At the r2SCAN+rVV10 level, monoclinic KSbP2S6 (P2_1, monoclinic) shows a cell volume V (20 atoms) of 488.2 Å³.
At the r²SCAN level, monoclinic Zr4Zn2O (C2/m, monoclinic) shows a cell volume V of 245.7 Å³ and a number of atoms in the cell of 14.
According to SG4, tetragonal Ba2ScO3F (P4/nmm, tetragonal) has a cell volume V of 229.8 Å³ and a number of atoms in the cell of 14.
At the r2SCAN+rVV10 level, Cd4Te3Se (Pmm2) shows a cell volume V of 263.6 Å³ and a number of atoms in the cell of 8.